Calculated properties

Q: What does PBE give for WMoO₆ (space group Fm-3m)?
A: The unit-cell volume is 448.3 Å³ and the number of atoms in the cell is 32.

Q: What does r²SCAN give for AlRuO₃ (space group P2/c)?
A: The unit cell volume is 191.2 Å³ and the number of formula units Z is 4.